## D019 MoRh3 [P63/mmc]
DFT-r2SCAN results
unit cell volume (Z = 2): 112.0 Å³